MACE-MPA-0+D3(BJ) (machine-learned potential) run on monoclinic Ga3GdO6 in Cm finished: conventional cell volume = 246.0 Å³, number of formula units Z = 2, volume per atom = 12.30 Å³
DFT (r2SCAN) run on triclinic AuCsH2O2 in P1 finished: conventional cell volume (6 atoms) = 118.7 Å³
PET-OMAD-S (machine-learned potential) run on orthorhombic AlAsInSb in Pmm2 finished: cell volume = 113.8 Å³, number of formula units Z = 1
DFT (r2SCAN) run on Nb6C in P21/m finished: conventional cell volume = 456.7 Å³, number of formula units Z = 4, volume per atom = 16.31 Å³
DFT-PBEsol run on cubic AuLi2Sn in F-43m finished: unit-cell volume = 266.6 Å³, number of atoms in the cell = 16, volume per atom = 16.66 Å³
DFT-PBE run on CsCl-type HgLi finished: volume of the conventional unit cell = 37.26 Å³, number of formula units Z = 1
DFT-PBEsol run on trigonal CoNi2Si4Ti2 in P-3m1 finished: cell volume V = 122.8 Å³, number of formula units Z = 1
rVV10 run on rhombohedral AuCN in R3m finished: unit-cell volume (hexagonal axes, Z = 3) = 169.0 Å³